First-principles data

r2SCAN+rVV10 predicts that the (100) surface of BiCuS2 in Pnma (ending in S over S and Bi2Cu2) has a depth of empty surface states below the conduction band minimum of 0.46 eV and a mean tensile surface stress (τ_11 + τ_22)/2 of 1.2 N/m.